At the r2SCAN level, Mn5RhIr2 in Cmmm shows a μ0H_a (r2SCAN, self-consistent) of 40.2 T, a magnetic hardness parameter κ (self-consistent r2SCAN) of 6.73, a (BH)max upper limit (r2SCAN, self-consistent) of 39 kJ/m³ and a r²SCAN-calculated μ_0M_s of 0.44 T.